At the MACE-MPA-0 (machine-learned potential) level, CdSnBr6 in R-3, no. 148 shows a unit cell volume (hexagonal axes, Z = 3) of 774.4 Å³.
At the DFT (r2SCAN) level, KAlICl3 in P212121, no. 19 shows a unit cell volume of 794.2 Å³ and a number of formula units Z of 4.
At the hybrid DFT (HSE06) level, Fe2S3 in P-31c, no. 163 shows a unit cell volume (20 atoms) of 304.3 Å³.
At the MACE-MPA-0+D3(BJ) (machine-learned potential) level, SrCa3SiGe in Pmc21, no. 26 shows a unit cell volume of 331.8 Å³ and a number of atoms in the cell of 12.
According to DFT (r2SCAN), M'-type LuTaO4 has a unit cell volume of 142.7 Å³ and a number of atoms in the cell of 12.
According to DFT (r2SCAN), FeNi9Sb2 in P4/mmm, no. 123 has a unit cell volume of 144.2 Å³ and a number of atoms in the cell of 12.
According to DFT (PBEsol), GaGe in Cm, no. 8 has a unit cell volume of 166.7 Å³, a number of atoms in the cell of 8 and a volume per atom of 20.83 Å³.
At the DFT (r2SCAN) level, LiRh3 in Imm2, no. 44 shows a unit cell volume of 105.9 Å³ and a number of formula units Z of 2.
According to DFT (r2SCAN), Ca2Mg12Sn7 in P-6, no. 174 has a unit cell volume (Z = 1) of 522.3 Å³.
At the DFT (LDA) level, V2PtNiSi4 in Pm shows a unit cell volume (Z = 1) of 108.7 Å³.
At the DFT (r2SCAN) level, SrLaPSe in R3m, no. 160 shows a unit cell volume (hexagonal axes) of 355.0 Å³ and a number of atoms in the cell of 12.
At the PET-OMat-S (machine-learned potential) level, Mo3Pt in Pm-3m, no. 221 shows a unit cell volume of 62.25 Å³, a number of atoms in the cell of 4 and a volume per atom of 15.56 Å³.
According to N12, Cd4Sb2S in I4/mmm, no. 139 has a unit cell volume of 378.9 Å³ and a number of formula units Z of 2.
According to DFT (r2SCAN), NaPdF4 in P21/c, no. 14 has a unit cell volume of 162.8 Å³ and a number of formula units Z of 2.
According to B3LYP, Ca2Ta2O7 in C2 has a unit cell volume (Z = 28) of 4075 Å³.
At the PET-OMat-S (machine-learned potential) level, CoSb6Te2 in P-62m shows a unit cell volume of 243.1 Å³, a number of formula units Z of 1 and a volume per atom of 27.01 Å³.
At the r²SCAN+rVV10 level, PbBi2Te3Se in Pm shows a unit cell volume (Z = 2) of 468.6 Å³.
At the DFT (PBEsol) level, FeAs2 in Pnnm shows a unit cell volume (6 atoms) of 88.22 Å³.
At the DFT (r2SCAN) level, KPbBrF2 in Cmcm, no. 63 shows a unit cell volume of 453.0 Å³, a number of atoms in the cell of 20 and a volume per atom of 22.65 Å³.
According to rev-vdW-DF2, AsS2 in C2 has a unit cell volume (24 atoms) of 543.8 Å³ and a volume per atom of 22.66 Å³.
According to DFT (LDA), BaCaHf2O6 in Fm-3m has a unit cell volume (40 atoms) of 543.3 Å³ and a volume per atom of 13.58 Å³.
At the LAK level, C15 YRh2 shows a unit cell volume (24 atoms) of 443.0 Å³.
At the r²SCAN0 level, Tm2CdS4 thiospinel shows a unit cell volume (56 atoms) of 1365 Å³.
According to DFT (r2SCAN), RbBiZnF6 in P-31c, no. 163 has a unit cell volume of 344.0 Å³ and a number of atoms in the cell of 18.
According to EAM (force field), PtAgCu2 in R3m, no. 160 has a unit cell volume (hexagonal axes, 12 atoms) of 166.2 Å³ and a volume per atom of 13.85 Å³.
According to N12, Ba3ScO in Pm-3m, no. 221 has a unit cell volume (Z = 1) of 170.8 Å³ and a volume per atom of 34.17 Å³.
At the DFT (PBEsol) level, MgCd3SeSTe2 in Pm, no. 6 shows a unit cell volume of 237.5 Å³ and a number of formula units Z of 1.
According to hybrid DFT (HSE06), Li3AlP2 in P42/mcm, no. 132 has a unit cell volume of 196.1 Å³ and a number of formula units Z of 2.
According to DFT (PBE), TbMgAg in P-62m, no. 189 has a unit cell volume (Z = 3) of 214.7 Å³.
According to DFT (PBE), Pt3Cu3Al2 in Pn-3m, no. 224 has a unit cell volume (16 atoms) of 221.6 Å³.
At the DFT (r2SCAN) level, Hf2ReCu in Fm-3m, no. 225 shows a unit cell volume of 274.4 Å³ and a number of formula units Z of 4.
According to r²SCAN+rVV10, rock salt PbTe has a unit cell volume (Z = 4) of 273.6 Å³.